Calculated properties

[DFT (r2SCAN)] KCl3 (C2/m): unit-cell volume = 271.9 Å³, number of formula units Z = 2, volume per atom = 33.99 Å³
[DFT (PBEsol)] CrN5Ti3V (R3m): unit-cell volume (hexagonal axes, Z = 3) = 267.9 Å³
[PET-OMAD-S (machine-learned potential)] MoNbN2 (P-6m2): unit-cell volume = 40.43 Å³, number of formula units Z = 1
[AM05] GeRuSn (F-43m): unit-cell volume = 226.5 Å³, number of atoms in the cell = 12
[r²SCAN+D3(BJ)] Sb3ScSeTe5 (R3m): unit-cell volume (hexagonal axes, 30 atoms) = 927.2 Å³
[SevenNet-0 (machine-learned potential)] LiO6YZr2 (Amm2): unit-cell volume = 289.1 Å³, number of atoms in the cell = 20
[LDA+U] NiO (nickel monoxide) (R-3m): unit-cell volume (hexagonal axes, Z = 3) = 49.47 Å³
[DFT (r2SCAN)] ZrGe2O6 (Pbcn): unit-cell volume (36 atoms) = 357.5 Å³
[DFT (r2SCAN)] AlGaO7Zn4 (P6_3/mmc): unit-cell volume (Z = 2) = 283.9 Å³
[LAK] YNbO4 (yttrium orthoniobate) (P-4m2): unit-cell volume (6 atoms) = 70.79 Å³, volume per atom = 11.80 Å³
[DFT (PBEsol)] As4In5N (I-4m2): unit-cell volume (20 atoms) = 501.9 Å³, volume per atom = 25.09 Å³
[DFT (PBEsol)] C2NTi2V (I4mm): unit-cell volume (Z = 2) = 111.7 Å³
[r²SCAN+rVV10] Nb2MoO6 (P-31m): unit-cell volume (9 atoms) = 104.1 Å³, volume per atom = 11.57 Å³
[MACE-MPA-0 (machine-learned potential)] BiIn2LuO6 (P-3m1): unit-cell volume = 147.8 Å³, number of atoms in the cell = 10
[r²SCAN+D3(BJ)-ATM] Cd3SeTe2 (I-4m2): unit-cell volume (12 atoms) = 390.7 Å³
[PET-OMat-S (machine-learned potential)] GeSi (R-3m): unit-cell volume (hexagonal axes) = 263.6 Å³, number of atoms in the cell = 12, volume per atom = 21.96 Å³
[SevenNet-0+D3(BJ) (machine-learned potential)] Bi2KO4Rb (C2): unit-cell volume (16 atoms) = 323.3 Å³, volume per atom = 20.21 Å³
[PBE+D3(BJ)] rutile-type silicon(IV) oxide: unit-cell volume = 47.18 Å³, number of atoms in the cell = 6
[DFT (PBEsol)] RbW2O6 (Fd-3m): unit-cell volume (Z = 8) = 1094 Å³
[DFT (r2SCAN)] Ge3Ta5 (I4/mcm): unit-cell volume = 527.7 Å³, number of formula units Z = 4
[SevenNet-0 (machine-learned potential)] Mg6S7Zn (R-3m): unit-cell volume (hexagonal axes, Z = 3) = 741.2 Å³
[vdW-DF-cx] PbGeSi4N8 (I-4): unit-cell volume = 314.4 Å³, number of formula units Z = 2, volume per atom = 11.23 Å³
[MACE-MPA-0 (machine-learned potential)] CuInO (R-3m) (remark: doubtful: it relaxed to a cell whose proportions differ from the given one's by over 8%): unit-cell volume (hexagonal axes) = 663.6 Å³, number of formula units Z = 12, volume per atom = 18.43 Å³
[r²SCAN+U+rVV10] Mn2NaO4Rb (C2/m): unit-cell volume (16 atoms) = 195.4 Å³